| Compound | Symmetry | Method | Calculated lowest direct bandgap including spin-orbit interaction [eV] |
|---|---|---|---|
| monoclinic BiNF3 | C2/c, no. 15 | r²SCAN+rVV10 | 4.74 |
| monoclinic Th(SeO3)2 | P2_1/c, no. 14 | r2SCAN | 4.58 |
| tetragonal CuHg2AlSe4 | I-4, no. 82 | r²SCAN+rVV10 | 0.10 |
| rhombohedral Tl2O | R-3m, no. 166 | r²SCAN+rVV10 | 0.81 |
| monoclinic Sn4TeSe3 | Pm, no. 6 | r²SCAN+rVV10 | 0.92 |
| Rb3SnBr7 | Cm | r²SCAN+rVV10 | 1.89 |